Computed values

crystal, space group, case, functional, remark, result, observed
Ca₂Ga₃Pt₄Sc, #115, -, r2SCAN, -, ρλ along the worst axis 38.5 ×10⁻¹⁶ Ω m², -
Hf2MoSb, P4/mmm, -, r2SCAN, -, imaginary part of the interband dielectric function at 3 eV 17; imaginary part of the interband dielectric function at 5 eV 10, -
F₅GeRb, #123, -, r2SCAN, -, modulus of the germanium nuclear quadrupole coupling e²Qq/h 75.7 MHz; max. NQR freq. (Ge) 12.6 MHz, -
Ga₁₂Mg₅Ni₂, #65, -, r2SCAN, -, D(EF) 0.30 per eV per atom, -
Sr4CaTe5, R-3m, -, HSE06, -, computed minimum vertical band gap 3.307 eV, -
NiGeP3, Cc, -, r2SCAN, -, C44 57.8 GPa; C55 69.4 GPa; C66 65.5 GPa; C15 17.3 GPa; C25 -2.2 GPa; C35 6.9 GPa, -
As₂Cu₄Y, #136, -, r2SCAN, -, D(EF) 0.27 per eV per atom, -
HfS₄Se₆Sn₄, #156, -, r2SCAN+D3(BJ), -, electron effective mass m* 0.45 m_0, -
CoFeP₂Sr, #119, -, r2SCAN, -, mean Bader effective charge QB of Sr 1.42 e; mean Bader effective charge QB of Fe 0.26 e; mean Bader effective charge QB of Co 0.07 e; mean Bader effective charge QB of P -0.87 e, -
BaCN2, R-3c, -, r2SCAN+rVV10, -, calculated density 3.77 g/cm³; energy above the convex hull of competing phases 76 meV per atom; cohesive energy 5.79 eV atom⁻¹, "BaCN2 (orthorhombic, Pn21a or Pnma): density = 3.11 g/cm³ (single crystal, X-ray density, X-ray diffraction)"
AlAuSn, #129, -, r2SCAN, -, ρλ along the worst axis 16.3 ×10⁻¹⁶ Ω m², -
PdPt₂Ta, #139, -, "isotropic Eliashberg theory in PBEsol, with spin-orbit coupling", -, isotropic Migdal–Eliashberg critical temperature including the spin-orbit interaction 0.0 K, -
AgGe₂P₄Si, #42, -, r2SCAN, -, modulus of elasticity in shear 39.1 GPa; Young's modulus of elasticity 99.9 GPa; transverse contraction ratio 0.28; calculated density 4.14 g/cm³; bulk modulus 72.3 GPa; universal anisotropy index A^U 0.63, -
AlPb₂S₅Y, #36, -, r2SCAN, -, mean Bader effective charge QB of Pb 1.12 e; mean Bader effective charge QB of Y 2.02 e; mean Bader effective charge QB of Al 2.33 e; mean Bader effective charge QB of S -1.32 e, -
Na3Mg2P5O16, P2/c, at 300 K, r2SCAN, -, "κL along a in a single 100 nm grain 1.5 W m⁻¹ K⁻¹; lattice thermal conductivity κL of an individual 100 nm crystallite along the b axis 1.5 W m⁻¹ K⁻¹; single-grain lattice thermal conductivity κl (c axis, 100 nm grain) 1.4 W m⁻¹ K⁻¹", -
CrF₃H₃N, #39, -, r2SCAN+U+rVV10, -, hole density-of-states effective mass 11 m_0; 300 K effective density of valence-band states NV 9.1e+20 cm^-3; energy separation to the next valence band of the same spin 0.02 eV, -
ZnCoTi(PO4)3, R3c, at 300 K, r2SCAN+U, -, cubic anharmonic force as a percentage of the harmonic force at classical thermal displacements 13; four-phonon share of heat-carrying phonon scattering in per cent 16; coherence contribution to lattice thermal conductivity in percent 40, -
Hf4Ti3Nb, Pmm2, -, r2SCAN, -, L* 82; color coordinate a* 0.00; CIE b* 3; colour coordinate C* (CIELAB) 3, -
CrB-type GeY, #63, -, r2SCAN, -, D(EF) 0.44 per eV per atom, -
Cu2RuO5, C2/m, -, r2SCAN, "has imaginary modes; may be too low, without LO-TO splitting", ω_max 835 1/cm, -
Ca₂N₄PuTi, #10, -, r2SCAN, -, mean Bader effective charge QB of Ca 1.43 e; mean Bader effective charge QB of Pu 1.96 e; mean Bader effective charge QB of Ti 2.02 e; mean Bader effective charge QB of N -1.71 e, -
C₂HfNbTa, #44, +1% (001) biaxial strain, HSE06, -, computed E_gap 0.00 eV, -
cubic Laves phase YbFe2, Fd-3m, -, r2SCAN, -, C11 112 GPa; C12 51.1 GPa; C44 37.6 GPa, -
MgZnTe2, P-4m2, -, r2SCAN+rVV10 and r2SCAN, -, max. thickness-shear k² 0.2 %; largest effective transverse piezoelectric coefficient of a clamped film 0.06 C/m2; energy harvesting figure of merit in the optimum orientation 0.05 GPa, -